## Ag4ZnAl (Cmmm)
DFT-r2SCAN results
ε_2^inter(3 eV): 10
ε_2^inter(5 eV): 3.4